DFT results

* CaLaCu₄Si₂ [P6̄m2, No. 187]: r2SCAN formation energy relative to the convex hull 68 meV/atom, cohesive energy per atom 4.24 eV per atom, ρ 5.57 g cm⁻³
* TiNbO4 [I41md]: r²SCAN+U formation energy relative to the convex hull 0.0 meV/atom, ρ 4.97 g cm⁻³
* Fr₂CuMnS₄ [Fddd, No. 70]: r²SCAN+rVV10 formation energy relative to the convex hull 17 meV/atom, ρ 4.93 g cm⁻³, ΔHf (incl. SOC) -0.950 eV per atom
* Ce₃NbO₇ [Cmcm, No. 63]: r²SCAN+U formation energy relative to the convex hull 0.0 meV/atom, ρ 6.37 g cm⁻³
* K2Ti2O5 [C2/m]: r2SCAN formation energy relative to the convex hull 0.0 meV/atom, cohesive energy per atom 5.72 eV per atom, ρ 3.01 g cm⁻³
* CsAgLaBr₆ [C2, No. 5]: r²SCAN+rVV10 formation energy relative to the convex hull 131 meV/atom, cohesive energy per atom 3.40 eV per atom, ρ 3.99 g cm⁻³
* CoAsO₄ [Imma, No. 74]: r²SCAN+U formation energy relative to the convex hull 86 meV/atom, ρ 5.26 g cm⁻³
* Al2Te4O11 [P21/c]: r2SCAN formation energy relative to the convex hull 0.0 meV/atom, cohesive energy per atom 4.52 eV per atom, ρ 5.03 g cm⁻³, ΔHf (incl. SOC) -1.715 eV per atom
* CuInF₅ [C2/c, No. 15]: r2SCAN formation energy relative to the convex hull 33 meV/atom, cohesive energy per atom 3.88 eV per atom, ρ 4.86 g cm⁻³
* SrCaSiS₄ [P2₁/m, No. 11]: r2SCAN formation energy relative to the convex hull 11 meV/atom, cohesive energy per atom 4.69 eV per atom, ρ 2.86 g cm⁻³
* Ba₄PuS₆ [R3̄c, No. 167]: r²SCAN+rVV10 formation energy relative to the convex hull 0.0 meV/atom, cohesive energy per atom 5.13 eV per atom, ρ 5.05 g cm⁻³, ΔHf (incl. SOC) -2.324 eV per atom
* KNa₂RhBr₆ [R3, No. 146]: r²SCAN+rVV10 formation energy relative to the convex hull 73 meV/atom, cohesive energy per atom 3.06 eV per atom, ρ 3.81 g cm⁻³
* K2PuI4Br2 [C2/m]: r²SCAN+U formation energy relative to the convex hull 64 meV/atom, ρ 4.34 g cm⁻³
* Li₆Yb(BO₃)₃ [P2₁/c, No. 14]: r2SCAN formation energy relative to the convex hull 3 meV/atom, cohesive energy per atom 5.54 eV per atom, ρ 3.53 g cm⁻³, ΔHf (incl. SOC) -2.615 eV per atom
* C₁₀H₅ClF₂N₂OS [P1̄, No. 2]: r²SCAN+rVV10 formation energy relative to the convex hull 291 meV/atom, cohesive energy per atom 5.15 eV per atom, ρ 1.81 g cm⁻³
* Eu₂TeI₂ [R3̄m, No. 166]: r²SCAN+rVV10 formation energy relative to the convex hull 9 meV/atom, cohesive energy per atom 3.93 eV per atom, ρ 5.72 g cm⁻³, ΔHf (incl. SOC) -1.876 eV per atom
* RbP₂IO₈ [C2/m, No. 12]: r2SCAN formation energy relative to the convex hull 32 meV/atom, cohesive energy per atom 4.30 eV per atom, ρ 3.56 g cm⁻³, ΔHf (incl. SOC) -1.668 eV per atom
* RbCu₂H₃ [Cmcm, No. 63]: r2SCAN formation energy relative to the convex hull 37 meV/atom, cohesive energy per atom 2.68 eV per atom, ρ 3.80 g cm⁻³
* CuZn₂TeO₆ [P2₁/c, No. 14]: r2SCAN formation energy relative to the convex hull 33 meV/atom, cohesive energy per atom 3.86 eV per atom, ρ 6.48 g cm⁻³, ΔHf (incl. SOC) -1.234 eV per atom
* LiYb2Cl5 [C2/c]: r2SCAN formation energy relative to the convex hull 6 meV/atom, cohesive energy per atom 3.99 eV per atom, ρ 5.05 g cm⁻³, ΔHf (incl. SOC) -2.444 eV per atom
* Cu₂CdGeSe₂S₂ [C2, No. 5]: r2SCAN formation energy relative to the convex hull 12 meV/atom, cohesive energy per atom 3.43 eV per atom, ρ 5.19 g cm⁻³
* BaNd₂CoO₅ [Immm, No. 71]: r²SCAN+U (remark: 4f levels left out) formation energy relative to the convex hull 0.0 meV/atom, ρ 6.94 g cm⁻³, total moment (4f moments not included) 0.00 μB per formula unit
* Li4DyHo3S8 [R-3m]: r2SCAN formation energy relative to the convex hull 0.0 meV/atom, ρ 4.84 g cm⁻³
* NiAs₂O₄ [P4₂/mbc, No. 135]: r²SCAN+U formation energy relative to the convex hull 0.0 meV/atom, ρ 4.70 g cm⁻³